{"formula": "trigonal VSiGe", "sg": "No. 153", "xc": "MACE-MPA-0 (machine-learned potential)", "unit-cell volume (9 atoms) [Å³]": 122.1}
{"formula": "tetragonal TaTe4", "sg": "No. 130", "xc": "DFT-r2SCAN", "conventional cell volume [Å³]": 1823, "number of formula units Z": 12, "volume per atom [Å³]": 30.38}
{"formula": "monoclinic NbVAs2P2", "sg": "No. 8", "xc": "DFT-r2SCAN", "unit cell volume (12 atoms) [Å³]": 192.5}
{"formula": "orthorhombic NbTi2Si6", "sg": "No. 21", "xc": "DFT-r2SCAN", "cell volume (Z = 2) [Å³]": 255.2, "volume per atom [Å³]": 14.18}
{"formula": "orthorhombic Cd4Mg4S4TeSe3", "sg": "No. 44", "xc": "PET-OMAD-S (machine-learned potential)", "volume of the unit cell (32 atoms) [Å³]": 832.9}
{"formula": "orthorhombic Zn3MgS3Se", "sg": "No. 38", "xc": "PET-OMAD-S (machine-learned potential)", "unit-cell volume (16 atoms) [Å³]": 333.0}
{"formula": "Mn2FeCoNi2", "sg": "P4mm", "xc": "DFT-r2SCAN", "unit cell volume (Z = 1) [Å³]": 72.66}
{"formula": "trigonal Zn5SrP4", "sg": "No. 164", "xc": "SOGGA", "unit-cell volume [Å³]": 177.8, "number of formula units Z": 1, "volume per atom [Å³]": 17.78}
{"formula": "orthorhombic RuWO4", "sg": "No. 65", "xc": "PET-MAD-S 1.6 (machine-learned potential)", "volume of the unit cell (Z = 2) [Å³]": 130.7}
{"formula": "M'-TaYO4", "sg": "No. 13", "xc": "vdW-DF3-opt2", "unit cell volume (Z = 2) [Å³]": 147.0}
{"formula": "tetragonal AgBaPO4", "sg": "No. 82", "xc": "DFT-PBEsol", "volume of the unit cell [Å³]": 259.2, "number of formula units Z": 2, "volume per atom [Å³]": 18.52}
{"formula": "tetragonal FeTiCa2O6", "sg": "No. 123", "xc": "PET-OMat-S (machine-learned potential)", "unit cell volume [Å³]": 115.1, "number of formula units Z": 1}
{"formula": "monoclinic FeNa3O4", "sg": "No. 12", "xc": "r2SCAN+U", "unit cell volume (16 atoms) [Å³]": 172.2}
{"formula": "rutile CoF2", "xc": "DFT-PBE", "unit cell volume [Å³]": 72.06, "number of formula units Z": 2, "volume per atom [Å³]": 12.01}
{"formula": "cubic SrB6", "sg": "No. 221", "xc": "revPBE+D3", "unit-cell volume (7 atoms) [Å³]": 72.03}
{"formula": "tetragonal Ga5NSb4", "sg": "No. 82", "xc": "PBEsol+D3", "unit cell volume (20 atoms) [Å³]": 476.1, "volume per atom [Å³]": 23.81}
{"formula": "monoclinic SnGaAg2Sr", "sg": "No. 5", "xc": "DFT-HSE06", "unit-cell volume (10 atoms) [Å³]": 239.4}
{"formula": "cubic Ho2C3O9", "sg": "No. 199", "xc": "DFT-r2SCAN", "volume of the conventional unit cell [Å³]": 744.2, "number of formula units Z": 4}
{"formula": "CeNiGa6", "sg": "P4/mmm", "xc": "DFT-r2SCAN", "volume of the unit cell (8 atoms) [Å³]": 141.5, "volume per atom [Å³]": 17.69}
{"formula": "orthorhombic Sn16CaSr3", "sg": "No. 44", "xc": "DFT-r2SCAN", "conventional cell volume [Å³]": 1145, "number of formula units Z": 2}
{"formula": "Sr2ZnNBi", "sg": "P21/m", "xc": "r2SCAN+D3(BJ)-ATM", "cell volume [Å³]": 254.8, "number of formula units Z": 2}
{"formula": "WPd3", "sg": "P63/mmc", "xc": "DFT-PBEsol", "unit cell volume (8 atoms) [Å³]": 116.9}
{"formula": "fluorite-type CoSi2", "sg": "No. 225", "xc": "vdW-DF2", "unit cell volume [Å³]": 165.2, "number of atoms in the cell": 12}
{"formula": "tetragonal NaSi2BO6", "sg": "No. 81", "xc": "DFT-r2SCAN", "cell volume V (Z = 2) [Å³]": 241.0}